r²SCAN-L run on Hf4AlC3 [P63/mmc] finished: electronic density of states near the Fermi level (within about 0.4 eV) = 0.207 states/eV per atom
PET-OMat-S (machine-learned potential) run on Ir3InAl2 [P4/mmm] finished: softest optical mode frequency at q = 0 (negative if unstable) = 59.48 cm-1
r²SCAN+U run on BaNi4O8 [R-3m] finished: B0 = 98 GPa
r²SCAN+U run on Mg2WMoO6 [P1] finished: magnetization M = 0.0 μ_B/atom